Calculated properties

Q: What does r²SCAN give for Y₂Fe₁₇C₃ in R3̄m?
A: The shear modulus is 81.7 GPa, the Young's modulus is 208 GPa, the Poisson ratio is 0.27, the density is 7.03 g/cm³, the hydrostatic bulk modulus is 153 GPa and the universal anisotropy index is 0.05.

Q: What does r²SCAN give for ordered NiSn₀.₅Ge₀.₅ in P6̄m2?
A: The width of hyperbolic range is 0.10 eV and the mean interband ε2 from 800 to 2500 nm is 23.

Task: estimate the r²SCAN result for CaAl₂O(BO₃)₂ in R3̄c.
Answer: hole mass (in the ab plane) 19 m_e and hole mass (along c) 7.7 m_e

Q: What does r²SCAN give for a random alloy of CuGa0.233Rh0.767O2 in R-3m?
A: The mixing energy is -6.9 meV/atom, the interaction parameter is -0.153 eV per shared site, the density is 6.88 g/cm³ and the volume above Vegard's law is 0.1 %.

Q: What does GGA-PBEsol give for Li₄CuZnSi₂ in P4̄m2?
A: The net moment is 0.00 μB/atom.

Q: What does SG4 give for Na2TlPS4 in I-42m (remark: doubtful)?
A: The mean electron mass is 1.13 m_e.

Q: What does r2SCAN+rVV10 give for Cs₃Ca₂NpS₆ in C2/m?
A: The magnetisation is 0.067 T.

Q: What does r2SCAN+D3(BJ) give for ordered GaBr₀.₇₅Cl₀.₂₅ in Cm (remark: doubtful: it relaxed to a cell whose proportions differ from the given one's by over 8%)?
A: The bulk modulus is 18 GPa.

Q: What does strained cells' levels (r2SCAN, without spin-orbit coupling) give for Mg₂HgCdS₄ in I4̄2m?
A: The holes' deformation potential is 0.9 eV.

Q: What does r²SCAN give for Na₂Cr₂SiSe₆ in C2/m?
A: The hole mass (along b) is 0.40 m_e and the hole mass (along a) is 0.97 m_e.

Task: estimate the r2SCAN+U+rVV10 result for Rb2WOCl5 in I4mm.
Answer: electron mass (in the ab plane) 5.3 m_e and electron mass (along c) 2.7 m_e

Q: What does HSE give for AgZn2Ga in P4/mmm (remark: doubtful)?
A: The mean Fermi velocity is 12.17 10⁵ m/s.

Q: What does r2SCAN+DMFT at 600 K give for Ca₄Ru₆O₁₉ in I23 (double counting: following, bands: r2scan, kelvin: 600)?
A: The resistivity's change with a tenth of the assumed scattering rate is 23 % and the paramagnet's electronic thermal conductivity at 600 K by DMFT is 3.0 W/(m K).

Q: What does r²SCAN give for Zr3Mo13 in Amm2 (on the lattice of V3Mo13)?
A: The density of states within about 0.4 eV of the Fermi level is 0.585 states/eV per atom.

Q: What does r²SCAN give for RbMnH₃ in P6₃/mmc?
A: The largest spin moment within a sphere is 3.54 μB and the best other order less best altermagnet is -43 meV per magnetic atom.

Task: estimate the r2SCAN with HSE06 band edges result for Ho on Sr's site in SrMg2S3 in P-3m1 (in the growth that favours it most) (remark: further charges may be stable).
Answer: formation energy with Fermi level at valence band top (charge +1) -2.80 eV, formation energy with Fermi level at valence band top (charge 0) 0.25 eV and formation energy with Fermi level at valence band top (charge -1) 4.19 eV

Q: What does r²SCAN give for ScCr6Si6 in P6/mmm?
A: The absorption of a small sphere in water (400 to 700 nm) is 14 μm²/μm³ and the absorption of a small sphere in water (700 to 1350 nm) is 5.6 μm²/μm³.

Task: estimate the r2SCAN+rVV10 result for BaCaPdAl in R3m.
Answer: volume 33.2 Å³/atom

Q: What does r2SCAN+U give for Li₂LaCeF₈ in I4̄?
A: The energy of formation is -4.02 eV/atom.

Q: What does r2SCAN+D3(BJ)-ATM give for BaHfSb₂O₈ in P3̄m1?
A: The lowest optical phonon at the zone centre (negative if imaginary) is -59.40 cm⁻¹, the mean electronic relative permittivity is 3.309, the long-wavelength refractive index (mean over directions) is 1.819 and the birefringence (extraordinary less ordinary index) is -0.025.

Q: What does HSE06 with spin–orbit coupling give for n-type carriers in AgNbO(SeO₃)₂ in Cmcm?
A: The Seebeck coefficient at 900 K (doping 1e+18 per cm³) is -779 μV/K, the Seebeck coefficient at 900 K (doping 1e+19 per cm³) is -580 μV/K, the Seebeck coefficient at 900 K (doping 1e+20 per cm³) is -383 μV/K and the Seebeck coefficient at 900 K (doping 1e+21 per cm³) is -190 μV/K.

Task: estimate the DD-r2SCANH result for CsRbVF₂Br₄ in I4̄m2.
Answer: theoretical band gap 4.26 eV

Q: What does r²SCAN give for Nd₄Cu₂O₇ in C2/m (at 300 K)?
A: The median speed (heat carriers along the worst direction) is 1.6 km/s and the median lifetime (heat carriers along the worst direction) is 3.8 ps.

Q: What does r2SCAN+rVV10 give for BaCu₂BiSb in P4/nmm?
A: The reflectance (450 nm) is 49 %, the reflectance (550 nm) is 43 %, the reflectance (633 nm) is 38 % and the reflectance (650 nm) is 37 %.